When CuAg2Zn4 in C2/m, No. 12 is calculated with DFT-r2SCAN, the E_hull is 98 meV per atom, the atomization energy per atom is 2.20 eV/atom, the DOS at EF is 0.26 per eV per atom, the band-structure Sommerfeld coefficient γ_band is 4.27 mJ/(mol K²) and the density ρ is 8.52 g/cc.
When Ta2V3Cu in P63/mmc, No. 194 is calculated with DFT-r2SCAN, the E_hull is 58 meV per atom, the atomization energy per atom is 5.68 eV/atom, the DOS at EF is 0.81 per eV per atom, the band-structure Sommerfeld coefficient γ_band is 11.46 mJ/(mol K²), the density ρ is 11 g/cc and the formation energy with SOC is -0.047 eV/atom.
When Ca2CrO4 in I4/mmm, No. 139 is calculated with PBEsol+DMFT, the electronic heat capacity coefficient is 36.470 mJ/(mol K²).
When ZrNb2Al5 in I4/mmm, No. 139 is calculated with DFT-r2SCAN, the E_hull is 43 meV per atom, the atomization energy per atom is 5.02 eV/atom, the DOS at EF is 0.39 per eV per atom, the band-structure Sommerfeld coefficient γ_band is 7.44 mJ/(mol K²) and the density ρ is 5.05 g/cc.
We ran PBEsol+DMFT on TaMoN in P4/nmm and found that its electronic heat capacity coefficient is 1.779 mJ/(mol K²).
We ran PBEsol+DMFT on Nb6FeSb2 in P-62m, No. 189 (using the Zr6FeSb2 cell parameters) and found that its electronic heat capacity coefficient is 23.535 mJ/(mol K²).
When Zr6MnCu in I4/mmm, No. 139 is calculated with DFT-r2SCAN, the E_hull is 89 meV per atom, the atomization energy per atom is 5.15 eV/atom, the DOS at EF is 0.83 per eV per atom, the band-structure Sommerfeld coefficient γ_band is 15.60 mJ/(mol K²) and the density ρ is 6.74 g/cc.
When MgAgIn2 in R-3m, No. 166 is calculated with DFT-r2SCAN, the E_hull is 67 meV per atom, the atomization energy per atom is 2.40 eV/atom, the DOS at EF is 0.35 per eV per atom, the band-structure Sommerfeld coefficient γ_band is 3.28 mJ/(mol K²) and the density ρ is 6.84 g/cc.
When U6ON5 in C2/m, No. 12 is calculated with DFT-r2SCAN, the E_hull is 15 meV per atom, the atomization energy per atom is 6.67 eV/atom, the DOS at EF is 0.62 per eV per atom, the band-structure Sommerfeld coefficient γ_band is 17.6 mJ/(mol K²), the density ρ is 14.24 g/cc and the formation energy with SOC is -1.742 eV/atom.
When Pd5AuP in P4/mmm is calculated with PBEsol+DMFT, the electronic heat capacity coefficient is 7.525 mJ/(mol K²).
We ran DFT-r2SCAN on Mg2MnPd8 in C2/m, No. 12 and found that its E_hull is 22 meV per atom, its atomization energy per atom is 4.03 eV/atom, its DOS at EF is 0.45 per eV per atom, its band-structure Sommerfeld coefficient γ_band is 11.8 mJ/(mol K²) and its density ρ is 9.51 g/cc.
We ran PBEsol+DMFT on Ti2CN in I41/amd and found that its electronic heat capacity coefficient is 3.184 mJ/(mol K²).
We ran r²SCAN+rVV10 on Bi2SbTe3 in P-3m1, No. 164 and found that its E_hull is 58 meV per atom, its atomization energy per atom is 2.73 eV/atom, its DOS at EF is 0.03 per eV per atom, its band-structure Sommerfeld coefficient γ_band is 0.36 mJ/(mol K²), its density ρ is 7.51 g/cc and its formation energy with SOC is -0.136 eV/atom.
We ran DFT-r2SCAN on SrMg2Au2Ga2 in R-3m, No. 166 and found that its E_hull is 29 meV per atom, its atomization energy per atom is 3.11 eV/atom, its DOS at EF is 0.41 per eV per atom, its band-structure Sommerfeld coefficient γ_band is 6.72 mJ/(mol K²), its density ρ is 7.26 g/cc and its formation energy with SOC is -0.602 eV/atom.
We ran r²SCAN+U on K2FeP2O7 in P-421m, No. 113 and found that its entropy of lattice vibrations at 50 K is 25 J/(mol K), its entropy of lattice vibrations at 100 K is 82 J/(mol K), its entropy of lattice vibrations at 200 K is 179 J/(mol K), its entropy of lattice vibrations at 298 K is 256 J/(mol K), its entropy of lattice vibrations at 600 K is 422 J/(mol K) and its entropy of lattice vibrations at 1000 K is 563 J/(mol K).
When TiVPtS6 in Cm, No. 8 is calculated with PBEsol+DMFT, the electronic heat capacity coefficient is 36.108 mJ/(mol K²).
When Sr2Rh5B4 in Fmmm, No. 69 is calculated with DFT-r2SCAN, the entropy of lattice vibrations at 50 K is 20 J/(mol K), the entropy of lattice vibrations at 100 K is 78 J/(mol K), the entropy of lattice vibrations at 200 K is 189 J/(mol K), the entropy of lattice vibrations at 298 K is 276 J/(mol K), the entropy of lattice vibrations at 600 K is 450 J/(mol K) and the entropy of lattice vibrations at 1000 K is 586 J/(mol K).
We ran PBEsol+DMFT on Co2Pt2Cu3 in C2/m, No. 12 (+1.5% (001) biaxial strain, out-of-plane dimension fixed) and found that its electronic heat capacity coefficient is 177.31 mJ/(mol K²).
When the (100) surface of Co2Ni3Al2 in C2/m (7.5 Å film) is calculated with PBEsol+DMFT, the electronic heat capacity coefficient is 95.34 mJ/(mol K²).
We ran PBEsol+DMFT on CrCl6 in P-31m, No. 162 (using the MoCl6 cell parameters) and found that its electronic heat capacity coefficient is 33.607 mJ/(mol K²).
When amorphous Ge35Sb32Te33 is calculated with r²SCAN+rVV10 (remark: a learned potential made the glass), the vibrational contribution to the entropy at 300 K is 5.44 k_B per atom and the zero-point energy per atom is 21.3 meV per atom.
When ZnBeSi2N4 in I-4, No. 82 is calculated with DFT-r2SCAN, the isochoric heat capacity CV at T = 50 K is 5.6 J/(mol K), the isochoric heat capacity CV at T = 100 K is 25.6 J/(mol K), the isochoric heat capacity CV at T = 200 K is 73.6 J/(mol K), the isochoric heat capacity CV at T = 298 K is 114.4 J/(mol K), the isochoric heat capacity CV at T = 600 K is 168.8 J/(mol K) and the isochoric heat capacity CV at T = 1000 K is 187.2 J/(mol K).
When Cs3Ag2CuF9 in P-3m1, No. 164 is calculated with DFT-r2SCAN, the E_hull is 18 meV per atom, the atomization energy per atom is 3.48 eV/atom, the DOS at EF is 0.20 per eV per atom, the band-structure Sommerfeld coefficient γ_band is 6.9 mJ/(mol K²) and the density ρ is 5.68 g/cc.
We ran PET-OMAD-S (machine-learned potential) on Be4CdS5 in I-4m2, No. 119 and found that its lowest Γ-point phonon frequency excluding acoustic modes (imaginary reported as negative) is 66.05 cm⁻¹, its mean linear thermal expansivity at 300 K is 5.133 ppm/°C, its macroscopic Grüneisen parameter at 300 K is 0.647, its isobaric heat capacity at 300 K is 194.3 J/(mol K) and its 298.15 K entropy is 202.8 J/(mol K).